DFT results

Task: estimate the DFT (r2SCAN) result for neutral antisite indium on the bismuth sublattice in CaIn2Bi (space group P4/mmm) (supercell of 32 atoms).
Answer: mean radial displacement of the defect's first coordination shell (positive outward) -0.043 Å and largest atomic shift in the host crystal 0.099 Å

Task: estimate the r²SCAN + spin-orbit coupling result for K6U5V2O23 (space group P21/c).
Answer: energy separation of the spin-split valence bands 0.00 meV, k-linear spin-splitting coefficient of the valence band 0.00 eV Å, CB spin splitting 0.00 meV and spin-splitting coefficient αCB 0.00 eV Å

Q: What does RPBE give for Mg2SiSe4 (space group Pnma) (compare: mixture)?
A: The RPBE equilibrium volume is 24.95 A^3/atom and the formation energy computed using the RPBE functional is -0.867 eV per atom.

Q: What does DFT (r2SCAN) give for Hf2AsPS2 (space group Imm2)?
A: The bulk modulus B0 is 120 GPa.

Task: estimate the DFT (r2SCAN) result for Ba2Zn3Al5 (space group Ibam).
Answer: real dielectric function ε1(633 nm) -0.99 and dielectric loss factor ε″ at 633 nm wavelength 22

Task: estimate the r²SCAN+U result for FeV2O6 (space group P21/c).
Answer: minimum V–O interatomic distance 1.71 Å and minimum Fe–O interatomic distance 1.90 Å

Task: estimate the HSE06 + spin-orbit coupling result for conduction-band electrons in C8H6CdCl2N4 (space group Cmcm).
Answer: max. power factor/τ (T = 300 K) 7.5 ×10¹⁰ W/(m K² s), max. power factor/τ (T = 600 K) 11 ×10¹⁰ W/(m K² s) and max. power factor/τ (T = 900 K) 13 ×10¹⁰ W/(m K² s)

Task: estimate the DFT (r2SCAN) result for Ga11Si36C36BiN12 (space group Cm).
Answer: net spin moment 0.0 Bohr magnetons per atom

Task: estimate the DFT (r2SCAN) result for the Ni3Ga2Al(001) surface (space group P1) (spin-paired calculation).
Answer: surface energy per unit area 1.5 J m⁻²

Task: estimate the DFT (r2SCAN) result for AlSbO4 (space group Cmmm).
Answer: energy separation between the two highest valence bands 0.60 eV

Q: What does DFT (r2SCAN) give for CrFe4Co (space group P4/mmm)?
A: The interband contribution to ε2 at 3 eV is 25 and the interband contribution to ε2 at 5 eV is 5.7.

Task: estimate the r²SCAN with HSE06 band edges result for O vacancy in Li2ScIO6 (space group R3) (site 9b at 0.05 0.68 0.29) (remark: further charges may be stable).
Answer: ZPL energy for electron capture by the +1 charge state 2.52 eV, lattice reorganization energy λ (e⁻ capture, initial q = +1) 1.20 eV, mean phonon energy ħω for electron capture at q = +1 74 meV, lower-bound estimate of the Huang–Rhys parameter S for electron trapping in charge state +1 16.2, classical barrier for nonradiative electron capture in the +1 charge state 0.36 eV and emission maximum assuming radiative electron capture by a center of charge +1 1.32 eV